At the r2SCAN meta-GGA level, Nb₄Se in No. 84 shows a net magnetic moment of 0.00 μB/formula unit.

At the r2SCAN meta-GGA level, HfOS in No. 198 shows a magnetic moment of 0.00 μB per formula unit.

At the r2SCAN meta-GGA level, Ba2YPaO6 in Fm-3m shows a net magnetic moment of 0.00 μB per formula unit.

According to r2SCAN meta-GGA, Li₂ThTe₃ in No. 70 has a magnetic moment of 0.00 μB per formula unit.

According to revTPSS, LaFeB in No. 129 (remark: the magnetic order is undecided) has a magnetic moment of 0.8 μB per formula unit.

According to r2SCAN meta-GGA, LaVO₂S in No. 123 (remark: doubtful; another spin order may be lower) has a total magnetic moment per formula unit of 1.88 μB.

According to HSE06 hybrid DFT, GdAlO3 in R-3c (remark: other calculations of this phase find no net moment) has a M_tot of 7.0 μB per formula unit.

According to DFT (PBEsol), Co9CuPd2 in Immm (remark: another spin order may be lower) has a magnetic moment of 15.97 μB/formula unit.

According to r2SCAN meta-GGA, Li₆InN₃ in No. 62 has a total spin moment per formula unit of 0.00 μB.

According to r2SCAN meta-GGA, Sc3Co2Si3 in Cmcm has a total magnetic moment of 0.00 μB/formula unit.

At the HSE06 hybrid DFT level, Au₃Ag₄Co₂In₃ in No. 156 (remark: another spin order may be lower) shows a magnetic moment of 3.78 μB/formula unit.

According to DFT (PBE), SrCr2As2 in I4/mmm has a magnetic moment of 0.00 μB per formula unit.

At the DFT-LDA level, RuNbO₄ in No. 65 shows a M_tot of 0.79 μB per formula unit.

At the r2SCAN meta-GGA level, Cs₂CuO₂ in No. 74 shows a total magnetic moment per formula unit of 0.00 Bohr magnetons.

According to r2SCAN meta-GGA, BaCu₄N₂ in No. 1 has a total spin moment per formula unit of 0.15 μB.

At the r2SCAN+U level, NiSe₂O₅ in No. 60 shows a magnetic moment per formula unit of 0.00 μB.

At the optB86b-vdW level, Be₂PdI₆ in No. 12 shows a total magnetic moment of 0.00 μB/formula unit.

At the r2SCAN+rVV10 level, Na₂CeNpTe₄ in No. 10 shows a magnetic moment of 5.00 μB per formula unit.

According to MGGAC, Rb₂MoOCl₅ in No. 107 (remark: other calculations of this phase find no net moment) has a magnetic moment of 1.00 μB per formula unit.

At the r2SCAN+rVV10 level, H₂NiO₂ in No. 12 shows a total spin moment of 0.00 μB per formula unit.

At the r2SCAN+rVV10 level, HCl in No. 36 shows a magnetic moment of 0.00 μB/formula unit.

According to r2SCAN meta-GGA, Fe₂Al₅ in No. 12 has a magnetic moment per formula unit of 0.00 μB.

According to r2SCAN meta-GGA, GdCuO₂ in No. 166 has a total magnetic moment per formula unit of 0.00 μB.

According to r2SCAN+rVV10, AgAuIn₂Te₄ in No. 4 has a magnetic moment of 0.00 μB/formula unit.